formula  space group  case  theory  remark  result  observed
ZnFeGe  Pmmm, No. 47  -  DFT (r2SCAN)  -  colour parameter L* 78; a* value -2; color parameter b* -4; C*_ab 5  -
gupeiite (triiron silicide)  -  -  DFT (r2SCAN)  -  largest site-resolved magnetic moment 2.65 μB; net magnetization 1.72 T; Fermi-level spin polarization magnitude 40 %; energy of the lowest non-ferromagnetic order relative to the ferromagnetic state 80 meV per magnetic atom  ordered moment = 2.2 μB (DO3, for Fe, B site), saturation magnetisation = 1.24 T
Al3PdZr2  R-3m, No. 166  -  r2SCAN+SOC  -  V/N 17.3 Å^3/atom  -
GaSnO4B  Pnma, No. 62  -  DFT (r2SCAN)  -  V_zz at the Ga nucleus -7.55 ×10²¹ V/m²; EFG asymmetry (Ga) 0.40; magnitude of e²qQ/h at the Ga site 31.2 MHz; highest zero-field quadrupole resonance frequency of the Ga nuclei 16.0 MHz; V_zz at the Sn nucleus -18.8 ×10²¹ V/m²; EFG asymmetry (Sn) 0.07  -
C10H4O9Sr2  C2/c  -  r2SCAN+rVV10  -  ⟨q_Bader⟩(Sr) 1.71 e; ⟨q_Bader⟩(H) 0.36 e; ⟨q_Bader⟩(C) 0.69 e; ⟨q_Bader⟩(O) -1.30 e  -
Pt6WLi  P4/mmm, No. 123  -  DFT (r2SCAN)  -  optical absorption per unit volume of a small spherical particle in water between 400 and 700 nm 7.4 μm²/μm³; optical absorption per unit volume of a small spherical particle in water between 700 and 1350 nm 2.8 μm²/μm³  -
Zn9Au2Zr3  Immm, No. 71  -  DFT (r2SCAN)  -  colour parameter L* 78; a* value 0.00; color parameter b* 8; C*_ab 8  -
Ga6N5As  P31m, No. 157  -  GFN1-xTB (tight binding)  without LO-TO splitting  highest optical phonon frequency at Γ 463 cm⁻¹  -
Cd2Zn3O5  Cm  -  MACE-MPA-0 (machine-learned potential)  -  lowest zone-center optical phonon frequency (negative if imaginary) 56.71 cm⁻¹  -
MoNbGaO7  P1, No. 1  -  r2SCAN+rVV10  -  E_f -2.38 eV atom⁻¹  -
CuZn3  P6_3/mmc, No. 194  -  DFT (r2SCAN)  -  ρ_ab (phonon-limited, 300 K) 3.949 uOhm cm; phonon-limited resistivity along the c axis at 300 K 3.701 uOhm cm; EPC constant λ 0.286; electronic mean free path at T = 300 K 22.53 nm  -
NbTiSr2O6  C2/m, No. 12  -  SevenNet-0 (machine-learned potential)  -  V/N 12.9 Å^3/atom  -
Ni3O4  C2/m  -  r2SCAN+U  -  V/N 9.8 Å^3/atom  -
NiIrF6  P-31c  -  r2SCAN+U  -  valence-band hole effective mass within the ab plane 12 m_0; hole effective mass along c 6.0 m_0  -
ordered Sr0.5Ca0.5CuZn  P-3m1, No. 164  -  DFT (r2SCAN)  -  free-carrier plasma energy without interband screening 5.72 eV; minimum unscreened plasma energy over polarizations 3.78 eV; energy of the lowest plasmon mode 7.28 eV; negative of the ratio of the real to the imaginary part of the permittivity at 633 nm 1.5; solar absorptance at zero transmittance 27 %; T_lum (film thickness 10 nm) 44 %  -
CaBa2Po3  P-3m1, No. 164  -  r2SCAN+rVV10  -  E_f -1.77 eV atom⁻¹  -
Ga2CuBa2  C2/m, No. 12  -  DFT (r2SCAN)  -  d_NN(Ga–Ga) 2.46 angstrom; shortest Cu–Ga distance 2.50 angstrom; shortest Ba–Cu distance 3.29 angstrom; shortest Ba–Ga distance 3.31 angstrom  -
Zr5Cu4  I4/mmm  -  r2SCAN, from the Fermi surface  -  average plasma frequency 3.15 eV  -
Al2Co15Ce2  R-3m, No. 166  -  r2SCAN + spin-orbit coupling  -  orbital moment μ_L of Ce for spins parallel to the c axis -0.260 μB; orbital magnetic moment of cerium with spins along the a axis -0.250 μB  -
Ag2SnTeSe2  Cc  -  r2SCAN+rVV10  -  net spin moment 0.00 μB per atom  -
Ni13Dy3B2  P6/mmm, No. 191  -  DFT (r2SCAN)  -  E_f -0.43 eV atom⁻¹  -
Sr3AlN3  P63/m  -  DFT (r2SCAN)  -  bandgap pressure coefficient α_P 18.7 meV/GPa; calculated derivative of the band gap with respect to ln V -1.16 eV; calculated logarithmic volume derivative of the minimum direct bandgap -1.16 eV; hydrostatic bulk modulus 61.8 GPa  -
Au2Ag5Pd5  C2/m, No. 12  -  DFT (r2SCAN)  -  DOS at the Fermi level 0.31 per eV per atom  -
Bi2Te3  C2/m  interstitial Bi  hybrid DFT (HSE06)  further charges may be stable; From another starting structure this defect rearranged the whole cell, so a lower form exists, its energies are upper limits, and its levels may be wrong  charge-state transition level (3+/+) referenced to the VBM 0.45 eV; charge-state transition level (3+/+) under the CBM 0.09 eV; charge-state transition level (+/0) referenced to the VBM 0.54 eV; charge-state transition level (+/0) under the CBM 0.00 eV  -